| crystal | space group | case | theory | remark | result | measured |
|---|---|---|---|---|---|---|
| ordered Ba₀.₅Sr₀.₅Al | Cmcm | - | mBEEF | doubtful: it includes the strain energy of another functional's geometry | E_f -0.28 eV/atom | - |
| HfVO₃ | Pnma | double counting: following, bands: r2scan, kelvin: 600 | r²SCAN+DMFT at 600 K | - | proportion of states on the magnetic ions at the poorer edge of the DMFT band gap, defined as 0 if the gap is absent or set by a broad band 36 % | - |
| NaHg2InS4 | Cm | - | r²SCAN | - | photon energy at which the absorption coefficient reaches 10 μm⁻¹ 2.232 eV; reflectivity at 589 nm 21.39 %; 589 nm refractive index 2.648; absorption index k at 589 nm 0.409; 193 nm refractive index 2.263; absorption index k at 193 nm 1.223 | - |
| TaIr₃Ga₂ | P4/mmm | - | r²SCAN | - | wavelength at the reflectance minimum 400 nm; reflectance at the dip 42 % | - |
| La₄InN | Cmcm | - | r²SCAN | - | E_f -0.77 eV/atom | - |
| NiCu2 | Cmcm | - | HSE | - | Debye temperature Θ_D from the average sound velocity 384.1 K | - |
| Y₆Bi₂Sb₃Te | C2/m | - | r²SCAN+rVV10 | - | σ_abs/V for a small spherical nanoparticle in water at λ = 400–700 nm 11 μm²/μm³; σ_abs/V for a small spherical nanoparticle in water at λ = 700–1350 nm 4.1 μm²/μm³ | - |
| Na8Ga2O7 | P21/c | interstitial H | DD-RSH-CAM | - | charge-state transition level (-1/+1) referenced to the VBM 5.12 eV; charge-state transition level (-1/+1) under the CBM 1.19 eV | - |
| substitutional Sb on the N site at the Pt(311)/GaN(101̄0) interface | - | 0.67·10¹⁴ at./cm² | r²SCAN | a nearly equal site gives another shift; an idealized interface; this method failed its lab check on Si and Ge | impurity segregation energy (interface minus bulk GaN) -6.30 eV; ΔΦ_Bn (doped − undoped) -0.36 eV | - |
| Nb₂CuGa₃ | P6₃/mmc | - | r²SCAN | - | absorptive part of the interband relative permittivity at 0.5 eV 51; absorptive part of the interband relative permittivity at 0.75 eV 43; absorptive part of the interband relative permittivity at 1 eV 34; absorptive part of the interband relative permittivity at 1.25 eV 30; absorptive part of the interband relative permittivity at 1.5 eV 25; absorptive part of the interband relative permittivity at 2 eV 24 | - |
| MgHgS2 | Pna21 | - | r²SCAN | - | spontaneous polarisation 54.7 μC/cm2; switching energy barrier ΔE (upper limit) 97.2 meV atom⁻¹; upper bound on the polar well depth 97.2 meV atom⁻¹; upper bound on the ideal switching field 23.0 MV/cm; total-energy difference E(nonpolar reference) − E(polar) 97.2 meV atom⁻¹ | - |
| interface of AlₓGa₁₋ₓN (x = 0.125) with GaN grown on ZnO(0001) | - | - | HSE06 with spin–orbit coupling | this method failed a lab check: barrier for holes | hole barrier from Al₀.₁₂₅Ga₀.₈₇₅N into GaN -0.073 eV | - |
| tetragonal scheelite BiVO₄ | I4₁/a | - | HSE06+BSE | - | binding energy of the lowest Q = 0 exciton 0.342 eV; E_opt (first bright exciton) 3.126 eV; n(589 nm) with excitonic effects 2.713 | BiVO4 (phase not stated): refractive index 2.45 (single crystal, at 670 nm, mean refractive index) |
| C₆H₇ClCoN₂O₃ | P2₁/c | - | r²SCAN+rVV10 | - | E_above_hull 227 meV atom⁻¹; energy of cohesion 4.78 eV/atom; theoretical density 2.06 g cm⁻³ | - |
| Zn₄Ga₃ | Immm | - | r²SCAN | - | calculated bandgap energy 0.00 eV | - |
| Hf₁₈.₁₈Si₁₈.₁₈O₄₅.₄₅N₁₈.₁₈ glass | - | Nb_{Hf}, site-averaged value, E_F = E_v, elemental references Nb (A2, bcc) and Hf (A3, hcp) | r²SCAN | the same calculation in HSE06 failed its lab check in oxides; a learned potential made the glass | defect formation energy E_f in the +1 charge state 0.73 eV; defect formation energy E_f in the 0 charge state 3.03 eV; defect formation energy E_f in the -1 charge state 5.98 eV | - |
| 34.2Al₂O₃-33.6HfO₂-32.2ZrO₂ glass (mol%) | - | - | r²SCAN with HSE06's shift | a learned potential made the glass | calculated Tauc band gap 5.46 eV; n (λ = 633 nm) 1.948 | - |
| VNiPt₂ | I4/mmm | - | r²SCAN | - | optical dielectric constant (real part, 633 nm) 6.5; imaginary part of the relative permittivity at 633 nm 40 | - |
| Ag₂SiO₃ | P2₁2₁2₁ | - | HSE | - | calculated bandgap energy 2.03 eV | - |
| ordered K₂Na₀.₅Li₀.₅BP₂ | Cm | at p = 1 GPa | HSE | - | calculated E_g^dir 2.679 eV; median optical excitation energy 5.144 eV | - |
| PdVSe₄ | Cm | - | r²SCAN with spin–orbit coupling | - | net spin magnetization 0.09 T | - |
| La₄H₃F₉ | Cm | - | HSE | - | theoretical density 5.581 g cm⁻³; average distance from each atom to its closest neighbor 2.407 Å; unit cell dimension a 16.31 Å; b-axis lattice constant 4.066 Å; c-axis length 7.307 Å; conventional unit cell angle β 116.4 degrees | - |
| RbSb2O4(PO4) | C2/c | - | r²SCAN shifted to the HSE06 gap | - | photon energy hν at the 1 per micron onset of direct absorption 4.83 eV; calculated absorption onset relative to the band gap 0.51 eV; photon energy hν at the 10 per micron onset of direct absorption 5.68 eV; α at 589 nm (direct transitions only) 0.00 per μm; ideal PCE at 0.5 μm absorber thickness (direct transitions only) 0.0 % | - |
| Cu3NbSe2S2 | Cmm2 | Nb on Cu's site, site 2a at 0 0 0 | r²SCAN with HSE06 band edges | - | zero-phonon energy for electron capture at a centre of charge +1 1.20 eV; E_rel (e⁻ capture at q = +1) 0.05 eV; vertical emission energy for radiative electron capture by the +1 state 1.14 eV; PL band width W(300 K) for electron capture by the +1 state 0.13 eV | - |
| ordered BaSe₀.₅S₀.₅ | R3̄m | positive charge carriers (holes) | HSE06 with spin–orbit coupling | - | maximum power factor per unit relaxation time (PF/τ) for Seebeck magnitudes ≥ 100 μV/K at 300 K 15 ×10¹⁰ W/(m K² s) | - |
| Y3RhIr2Zn3 | P-62m | - | r²SCAN | - | modulus of rigidity 39.8 GPa; tensile modulus 107 GPa; lateral contraction ratio ν 0.35; theoretical density 9.32 g cm⁻³; inverse volume compressibility 118 GPa; universal elastic anisotropy index 0.47 | - |
| NaAc₂WO₆ | R3̄ | - | r²SCAN+U | - | valence band edge splitting ΔE_v between spin channels 2.35 eV; energy separation between the spin-up and spin-down conduction band minima 0.37 eV | - |
| AgCu₃O₂ | R3̄m | V_{Ag} | r²SCAN with HSE06 band edges | - | charge-state transition level (-1/0) referenced to the VBM 0.12 eV; charge-state transition level (-1/0) under the CBM 1.83 eV | - |
| La₃AuAl₃Ge₂ | P6̄2m | - | r²SCAN | - | free-carrier plasma energy without interband screening 2.67 eV; minimum principal-axis bare plasma energy ħω_p,min 2.03 eV; lowest bulk plasmon energy 13.65 eV; fraction of incident sunlight absorbed by an opaque specimen 43 %; visible light transmittance of a 10 nm film 18 %; hyperbolic window width 0.00 eV | - |
| Dy₂OS₂ | P2₁/c | small hole polaron | r²SCAN | - | trapping energy E_trap 0.03 eV; trap level above the valence band edge 0.78 eV; lattice deformation energy 0.75 eV | - |
| GeSiS3 | P21/c | - | r²SCAN+rVV10 | - | hydrostatic pressure coefficient of the energy gap -183 meV/GPa; calculated dE_g/d ln V 3.26 eV; calculated direct band gap deformation potential ∂E_g,dir/∂ln V 3.32 eV; inverse volume compressibility 17.8 GPa | - |
| Sr₄Pt₃Cu | Pmm2 | - | r²SCAN | - | second-order elastic constant C11 73.9 GPa; second-order elastic constant C12 34.8 GPa; second-order elastic constant C13 32.4 GPa; second-order elastic constant C22 80.4 GPa; second-order elastic constant C23 39.8 GPa; second-order elastic constant C33 74.2 GPa | - |